Within r2SCAN+SOC, Zr2TiMoZn2 [Cmmm] is found to have a unit-cell volume (12 atoms) of 209.8 Å³.
Within HISS+SOC, SrCaSb [I4/mmm] is found to have a unit cell volume (12 atoms) of 415.5 Å³.
Within GGA-PBEsol, Na2AcLuS4 [P2/m] is found to have a unit cell volume of 191.7 Å³ and a number of formula units Z of 1.
Y2MgTe2Br4 [No. 12] was studied in r²SCAN, where its unit cell volume (Z = 2) equals 614.5 Å³ and its volume per atom equals 34.14 Å³.
Within PET-OMat-S (machine-learned potential), IrPt [No. 221] is found to have a cell volume of 30.76 Å³, a number of atoms in the cell of 2 and a volume per atom of 15.38 Å³.
Within r²SCAN, K3ReO4 [No. 121] is found to have a cell volume V (16 atoms) of 295.4 Å³ and a volume per atom of 18.46 Å³.
Within r²SCAN, MgHg2ZnSeTe3 [Cm] is found to have a unit-cell volume of 504.2 Å³ and a number of atoms in the cell of 16.
Pt5CdSi [No. 123] was studied in rMS-RPBEl, where its cell volume V (7 atoms) equals 109.9 Å³.